Simulation summary

According to r²SCAN+rVV10, CeYTh₂Se₄ in P2/m, monoclinic has a shortest Y–Se bond length of 2.87 angstrom, a shortest Ce–Se bond length of 2.94 angstrom and a shortest Th–Se bond length of 2.96 angstrom.
According to r²SCAN, KBaEuWO₆ in F4̄3m, cubic has a shortest W–O bond length of 1.92 angstrom, a shortest Eu–O bond length of 2.29 angstrom, a shortest Ba–O bond length of 2.98 angstrom and a shortest K–O bond length of 2.98 angstrom.